Simulation summary

[OFR2] Au5ZnSb (P4/mmm): calculated band-gap energy = 0.0 eV